MnSbO₄ (I4₁md); r2SCAN; magnetic moment: 4.00 μB per formula unit
TlNaSe (F4̄3m); r2SCAN+rVV10; magnetic moment: 0.00 μB per formula unit
Cu₅CaO₆ (P4₂/mmc); r2SCAN+U; magnetic moment: 0.00 μB per formula unit
CrZnF₆ (R3̄); LDA+SOC; magnetic moment: 2.00 μB per formula unit